Calculated properties

Formula, Symmetry, Functional, Result
orthorhombic trinickel phosphide, Pnma, r²SCAN+rVV10, shear modulus 72 GPa; Young's modulus 194 GPa
tetragonal vanadium boride V3B4, P-4m2, r2SCAN, shear modulus 259 GPa; Young's modulus 601 GPa
ZrCu2Ga2, I4/mmm, r2SCAN, shear modulus 51.3 GPa; Young's modulus 136 GPa; Poisson ratio 0.33; density 7.73 g/cm³; hydrostatic bulk modulus 131 GPa; universal anisotropy index 0.48
tetragonal AsSc4Se3, I4/mmm, r2SCAN, shear modulus 52 GPa; Young's modulus 130 GPa